According to DFT-r2SCAN, MnPt5Sb in P4/mmm has a longitudinal speed of sound in a polycrystal of 4.257 km/s, a transverse speed of sound in a polycrystal of 2.122 km/s and an elastic Debye temperature of 276.5 K.

According to DFT-PBEsol, CoFe₃B₂ in Fmm2, No. 42 has a longitudinal speed of sound in a polycrystal of 7.739 km/s, a transverse speed of sound in a polycrystal of 4.397 km/s and an elastic Debye temperature of 711.8 K.

At the DFT-PBEsol level, Sn₂ScLa₂ in Immm, No. 71 shows a longitudinal speed of sound in a polycrystal of 4.190 km/s, a transverse speed of sound in a polycrystal of 2.412 km/s and an elastic Debye temperature of 258.2 K.

According to PET-OMAD-S (machine-learned potential), Sr₃NF₃ in Pm3̄m, No. 221 has a longitudinal speed of sound in a polycrystal of 5.597 km/s, a transverse speed of sound in a polycrystal of 3.404 km/s and an elastic Debye temperature of 419.6 K.

According to PET-MAD-S 1.6 (machine-learned potential), MoYRa₂O₆ in Fm3̄m, No. 225 has a longitudinal speed of sound in a polycrystal of 5.048 km/s, a transverse speed of sound in a polycrystal of 2.811 km/s and an elastic Debye temperature of 374.9 K.

According to DFT-PBEsol, AlIn₅P₆ in Pmm2, No. 25 has a longitudinal speed of sound in a polycrystal of 5.094 km/s, a transverse speed of sound in a polycrystal of 2.772 km/s and an elastic Debye temperature of 317.1 K.

At the DFT-PBEsol level, Zn₂Mg₂STe₃ in Pmm2, No. 25 shows a longitudinal speed of sound in a polycrystal of 3.969 km/s, a transverse speed of sound in a polycrystal of 1.992 km/s and an elastic Debye temperature of 219.5 K.

According to PET-OMat-S (machine-learned potential), AgLu₂Mg in Fm3̄m, No. 225 has a longitudinal speed of sound in a polycrystal of 3.358 km/s, a transverse speed of sound in a polycrystal of 1.871 km/s and an elastic Debye temperature of 215.1 K.

At the DFT-PBEsol level, Cu₃Rb₂KAsP in R3m, No. 160 shows a longitudinal speed of sound in a polycrystal of 2.981 km/s, a transverse speed of sound in a polycrystal of 1.446 km/s and an elastic Debye temperature of 165.4 K.

According to DFT-r2SCAN, SnCoCl₅F in P1, No. 1 has a longitudinal speed of sound in a polycrystal of 4.163 km/s, a transverse speed of sound in a polycrystal of 2.430 km/s and an elastic Debye temperature of 288.7 K.

According to PET-MAD-S 1.6 (machine-learned potential), InRhRuTi in F4̄3m, No. 216 has a longitudinal speed of sound in a polycrystal of 5.628 km/s, a transverse speed of sound in a polycrystal of 2.993 km/s and an elastic Debye temperature of 400.6 K.

At the DFT-PBEsol level, ordered Ta₀.₇₅Nb₀.₂₅Pd₂ in Immm, No. 71 (remark: doubtful: it relaxed to a cell whose proportions differ from the given one's by over 8%) shows a longitudinal speed of sound in a polycrystal of 4.711 km/s, a transverse speed of sound in a polycrystal of 1.927 km/s and an elastic Debye temperature of 260.3 K.

At the DFT-PBEsol level, B₂Al₂PAs₃ in Cm, No. 8 shows a longitudinal speed of sound in a polycrystal of 6.739 km/s, a transverse speed of sound in a polycrystal of 3.991 km/s and an elastic Debye temperature of 507.2 K.

According to DFT-PBEsol, GaMnNb in I4mm, No. 107 has a longitudinal speed of sound in a polycrystal of 5.407 km/s, a transverse speed of sound in a polycrystal of 2.470 km/s and an elastic Debye temperature of 343.5 K.

According to DFT-PBEsol, HgMg3Te3Se in R3m has a longitudinal speed of sound in a polycrystal of 3.372 km/s, a transverse speed of sound in a polycrystal of 1.619 km/s and an elastic Debye temperature of 171.2 K.

According to PET-OMat-S (machine-learned potential), cadmium oxide in Fm3̄m, No. 225 has a longitudinal speed of sound in a polycrystal of 4.793 km/s, a transverse speed of sound in a polycrystal of 2.330 km/s and an elastic Debye temperature of 325.8 K. Experimentally, CdO (Fm-3m) has a Debye temperature of 255 K (NaCl type, 298 K, diffraction, X-ray Debye-Waller factors).